[PBEsol on HSE06 bands + spin-orbit coupling] TiSi3C4 (space group P-4m2), -1% biaxial strain in the (001) plane (remark: doubtful): μn (300 K, normal to strain plane) = 71.03 cm2/V·s